Calculated properties

* K2IrBr6 (Fm-3m): r2SCAN+rVV10 calculated E_g^SOC 0.00 eV
* tetragonal Hf4Rh3Ru (P4/mmm): r2SCAN meta-GGA calculated E_g^SOC 0.00 eV
* tetragonal Au2BiDy5 (I4/mcm): r2SCAN meta-GGA (remark: 4f levels left out) calculated E_g^SOC 0.00 eV
* orthorhombic FeHfMo (Imma): r2SCAN meta-GGA calculated E_g^SOC 0.00 eV
* monoclinic Ni2RhTe2 (P21/m): HSE06 hybrid DFT calculated E_g^SOC 0.00 eV
* rhombohedral TaS2 (tantalum disulfide) (R-3m): r2SCAN+rVV10 calculated E_g^SOC 0.00 eV
* Cu2MgSiSe0.417S3.583 (Pmn21), random alloy: HSE06 hybrid DFT calculated E_g^SOC 2.95 eV, calculated bandgap bowing coefficient b 0.09 eV
* Ba10LaBi9O30 (P-1): HSE06 hybrid DFT calculated E_g^SOC 1.09 eV
* orthorhombic AlPt5Sc2 (Pbam): r2SCAN meta-GGA calculated E_g^SOC 0.00 eV
* orthorhombic BrCs2Hg (Cmcm): HSE06 hybrid DFT calculated E_g^SOC 0.00 eV
* tetragonal Ag2BaS7U2 (I4/mmm): r2SCAN+rVV10 calculated E_g^SOC 0.00 eV
* monoclinic AsBa2In2Sn2 (C2/m): r2SCAN meta-GGA calculated E_g^SOC 0.00 eV
* monoclinic AuMg11Y (C2/m): r2SCAN meta-GGA calculated E_g^SOC 0.00 eV
* monoclinic Na2S6Ti2U (C2/m): r2SCAN meta-GGA calculated E_g^SOC 0.00 eV
* tetragonal GaNiPtRh (I-4m2): r2SCAN meta-GGA calculated E_g^SOC 0.00 eV
* NiPtZnAl (F-43m): r2SCAN meta-GGA calculated E_g^SOC 0.00 eV
* monoclinic La6SSb2Se3 (C2/m): HSE06 hybrid DFT calculated E_g^SOC 0.00 eV
* rhombohedral S3Te4Y8Zn (R-3m): r2SCAN+rVV10 calculated E_g^SOC 0.00 eV
* Ac2Sc2Ge2C (I4/mmm): HSE06 hybrid DFT calculated E_g^SOC 0.00 eV
* CdxZn1−xSe (x = 0.371) (F-43m), random solid solution: HSE06 hybrid DFT calculated E_g^SOC 1.91 eV, calculated bandgap bowing coefficient b 0.42 eV
* monoclinic PdTe4Zr2 (C2/m): HSE06 hybrid DFT calculated E_g^SOC 0.00 eV